First-principles data

Formula; Symmetry; System; Functional; Electronic DOS in a window of about ±0.2 eV centered on the Fermi energy [states/eV per atom]
Li₂BaCd₂Ge₂; R-3m; [1-100] axis strained uniaxially by -1%; AM05; 0.258